Computed values

Tc6PdPt in P-6m2
functional: DFT (r2SCAN)
Tc 4d partial density of states at the Fermi level per eV per Tc atom: 0.39
Pd 4d partial density of states at the Fermi level per eV per Pd atom: 0.11
Pt 5d partial density of states at the Fermi level per eV per Pt atom: 0.11

Sr(001) on ScN(001) (rock salt structure)
functional: r²SCAN+rVV10
remark: this method failed its lab check
interface separation energy: 0.70 J/m2
work of adhesion (lesser of the work of separation and twice the metal surface energy): 0.70 J/m2
contact angle: 48 degrees

TlAgSe in Pnma, holes
functional: r²SCAN + SOC
remark: The undoped crystal's own electrons and holes change the coefficient by 10 μV/K or more up to 10¹⁸ per cm³ at 600 K and up to 10¹⁹ at 900 K, and the second set's often at heavier doping and lower temperature too. Those values, of which some even have their sign reversed, hang on the gap, and on giving electrons and holes the same relaxation time. r2SCAN usually makes a gap too narrow. HSE06 gives these bands a gap of 0.99 eV
thermopower at room temperature for a doping level of 1e+18 cm⁻³: 544 μV K⁻¹
thermopower at room temperature for a doping level of 1e+19 cm⁻³: 350 μV K⁻¹
thermopower at room temperature for a doping level of 1e+20 cm⁻³: 181 μV K⁻¹
thermopower at room temperature for a doping level of 1e+21 cm⁻³: 70 μV K⁻¹

YSc4Mg2 in Cmmm
functional: DFT (r2SCAN)
mean atomic volume: 25.7 Å3/atom